Computed values

Compound & Space group & Method & Result \\
\hline
monoclinic Pb$_3$SnSe$_4$ & C2/m & DFT-PBEsol & conventional cell volume (Z = 2) 445.4 Å³ \\
hexagonal Ti$_4$CdSnC$_2$ & P$\bar{6}$m2 & SevenNet-l3i5 (machine-learned potential) & conventional cell volume (Z = 1) 121.3 Å³ \\
tetragonal SrPd$_2$Al$_2$ & P4/nmm & DFT-r2SCAN & conventional cell volume 200.4 Å³; number of formula units Z 2 \\
Lu3Br8 & P-3m1 & r²SCAN+rVV10 & conventional cell volume (11 atoms) 335.1 Å³ \\